Calculated properties

At the strained cells' stresses (r²SCAN+rVV10) level, chalcopyrite copper gallium ditelluride (temperature: 300, carriers: holes, doping: 19) shows an AMSET input longitudinal modulus of 95 GPa.
At the r2SCAN level, the (10-10) face of Ga4Pd6La (P-6m2, No. 187) (outermost layer 2 Pd, subsurface Ga, Ga, 2 Pd and Pd) shows a work function of 4.50 eV.